DFT results

| crystal | space group | functional | width of the spectral range with hyperbolic behavior [eV] | CIELAB chroma C*ab | lightness L* | redness (a*) | color coordinate b* | lowest plasma energy ħω_p over all polarisations [eV] |
|---|---|---|---|---|---|---|---|---|
| orthorhombic SnZr2Y | Cmcm, orthorhombic | r²SCAN | 0.00 | 5 | 78 | -4 | 4 | 0.95 |